Simulation summary

At the DFT-r2SCAN level, orthorhombic Cu7 Pt5 (space group C222, #21) shows a unit cell volume (24 atoms) of 319.4 Å³ and a volume per atom of 13.31 Å³.
According to DFT-r2SCAN, CaNiIn4 (space group Pmma) has a unit cell volume of 269.6 Å³ and a number of atoms in the cell of 12.